With rSCAN, we obtain for cubic Li2PtBr6 in #225 (remark: doubtful: it includes the strain energy of another functional's geometry) an E_form of -0.91 eV atom⁻¹.
With DFT-r2SCAN, we obtain for tetragonal LaRuRhSi2 in #119 an E_form of -1.06 eV atom⁻¹.
With DFT-r2SCAN, we obtain for tetragonal Ca2YAg2 in #127 an E_form of -0.22 eV atom⁻¹.
With optB86b-vdW, we obtain for trigonal Sn3TiS7Te in #156 (remark: doubtful: it includes the strain energy of another functional's geometry) an E_form of -0.68 eV atom⁻¹.
With r2SCAN+rVV10, we obtain for zinc blende beryllium telluride an E_form of -0.46 eV atom⁻¹.
With DFT-r2SCAN, we obtain for monoclinic Sb4SSe5 in #12 an E_form of -0.21 eV atom⁻¹.
With DFT-r2SCAN, we obtain for orthorhombic BaFe2GeSe6 in #23 an E_form of -0.79 eV atom⁻¹.
With r2SCAN+rVV10, we obtain for orthorhombic cesium dibromoiodide in #62 an E_form of -1.14 eV atom⁻¹.
Calculations on rhombohedral MgCd2Sn2S5 in #166 with SevenNet-l3i5 (machine-learned potential) yield an E_form of -0.62 eV atom⁻¹.
With DFT-r2SCAN, we obtain for triclinic Ag3Au4Ga4 in #2 an E_form of -0.08 eV atom⁻¹.
Calculations on monoclinic Pb2Cu2Sn2Se3S2 in #12 with DFT-r2SCAN yield an E_form of -0.41 eV atom⁻¹.
With r2SCAN+rVV10, we obtain for double perovskite Ba2SmSbO6 an E_form of -2.97 eV atom⁻¹.
With r2SCAN+U, we obtain for orthorhombic NaCa2VF8 in #65 an E_form of -3.67 eV atom⁻¹.
Calculations on monoclinic CsMgAlP2 in #12 with DFT-PBEsol yield an E_form of -0.60 eV atom⁻¹.
With DFT-PBEsol, we obtain for Ta2Ti5 in I4/mmm an E_form of 0.08 eV atom⁻¹.
Calculations on TlZnInI4 in P21/m with r2SCAN+rVV10 yield an E_form of -0.64 eV atom⁻¹.
With DFT-r2SCAN, we obtain for orthorhombic LaYAuSi3 in #69 an E_form of -0.85 eV atom⁻¹.
With DFT-r2SCAN, we obtain for orthorhombic CsPaOsO6 in #74 an E_form of -2.34 eV atom⁻¹.
With DFT-r2SCAN, we obtain for cubic Zr4Co3Ni in #229 an E_form of -0.31 eV atom⁻¹.
With DFT-HSE06, we obtain for hexagonal AuAg5 in #189 (remark: doubtful: it includes the strain energy of another functional's geometry) an E_form of -0.02 eV atom⁻¹.
Calculations on Sc3MgAl12 in P4/mmm with DFT-r2SCAN yield an E_form of -0.35 eV atom⁻¹.
Calculations on orthorhombic Sc2ZnAl3 in #25 with DFT-r2SCAN yield an E_form of -0.50 eV atom⁻¹.
Calculations on V3Fe in Pm-3n with PET-OMat-S (machine-learned potential) yield an E_form of -0.17 eV atom⁻¹.
With DFT-r2SCAN, we obtain for orthorhombic Sr2IrAuIn4 in #38 an E_form of -0.58 eV atom⁻¹.